{"compound": "ThCuNaS3", "space_group": "Cmcm", "method": "DFT (r2SCAN)", "hole mass (along a) [m_e]": 1.4, "hole mass (along b) [m_e]": 2.6, "hole mass (along c) [m_e]": 3.9}
{"compound": "zinc-blende silicon carbide", "system": "substitutional iron impurity at the carbon site (FeC)", "method": "r2SCAN with HSE06 band edges", "emission width at 300 K (hole capture at charge 0) [eV]": 0.42}
{"compound": "RuV15", "space_group": "Pm-3m", "method": "DFT (r2SCAN)", "unscreened plasma energy of free electrons [eV]": 6.36, "lowest plasmon [eV]": 10.52, "sunlight absorbed by an opaque piece [%]": 37, "daylight through a 10 nm film [%]": 18, "mean interband ε2 from 800 to 2500 nm": 25}
{"compound": "Hf2InN", "space_group": "R-3m", "method": "DFT-PBEsol", "elastic Debye temperature [K]": 342.0}
{"compound": "Zr2AuC", "space_group": "Cmcm", "method": "hybrid DFT (HSE06)", "computed band gap [eV]": 0.00}
{"compound": "VCaB4", "space_group": "P6/mmm", "method": "DFT (r2SCAN)", "wavelength (dip in reflectance) [nm]": 560, "reflectance (dip in reflectance) [%]": 43}
{"compound": "In7As2Sb5", "space_group": "R3m", "system": "-1.5% uniaxial deformation along [11-20]", "method": "DFT-PBEsol", "mean transverse strain [%]": 0.468}
{"compound": "WMgSrBaO6", "space_group": "F-43m", "method": "r2SCAN+U", "net moment [μB per atom]": 0.00}
{"compound": "Li2FeInP4O14", "space_group": "P1", "method": "r2SCAN+U", "mean spins with what they induce (Fe) [μB]": 5}
{"compound": "TaO2 (110)/hexagonal CdS (11-20) junction, coincidence cell 2", "method": "r2SCAN+rVV10", "shortest distance across [Å]": 2.27, "interface dipole [eV]": -0.573}
{"compound": "GaFeLa3S7", "space_group": "P63", "method": "r2SCAN and HSE06", "elastic constant (C11) [GPa]": 101, "elastic constant (C12) [GPa]": 43.3, "elastic constant (C13) [GPa]": 47.7, "elastic constant (C33) [GPa]": 65.5, "elastic constant (C44) [GPa]": 33.3}
{"compound": "Pd3Ir2Ti4", "space_group": "C2/m", "method": "DFT (r2SCAN)", "site moments (Ir) [μB]": -0.06}